Formula & Space group & Case & Theory & Lattice thermal conductivity within one 100 nm grain (a) [W/(m K)] & Lattice thermal conductivity within one 100 nm grain (b) [W/(m K)] & Lattice thermal conductivity within one 100 nm grain (c) [W/(m K)] \\
\hline
NiGeTeO6 & P-31c & at 600 K & r²SCAN+U & 5.4 & 5.4 & 3.7 \\
PbFCl-type praseodymium oxychloride & P4/nmm, tetragonal & 600 K & r2SCAN & 3.3 & 3.3 & 0.92 \\